| Formula | Symmetry | Functional | Result |
|---|---|---|---|
| monoclinic Au1 Br4 Li1 | C2/c, #15 | HSE06+D3 | volume of the unit cell (24 atoms) 634.3 Å³ |
| tetragonal Cu1 Ge2 Zr1 | P4/nmm, #129 | PBEsol | unit cell volume (Z = 2) 128.4 Å³ |